Calculated properties

formula  symmetry  functional  total magnetic moment per atom [μB/atom]
beta-LiVO(PO<sub>4</sub>)  -  r2SCAN+U  0.00
La2ScVO6  P21/c  r2SCAN+U  0.00